According to r2SCAN+rVV10 with HSE06 band edges, a Sc3InN(110)/calcium monophosphide (10-10) Schottky contact (remark: this method failed a lab check: a barrier's change between two metals on one substrate) has an electron barrier of 0.465 eV and a hole barrier of 0.562 eV. According to r2SCAN with HSE06 band edges, titanium nitride on top of O-terminated diamond(110) (remark: this method failed its lab check) has an electron barrier of 3.36 eV and a hole barrier of 1.94 eV.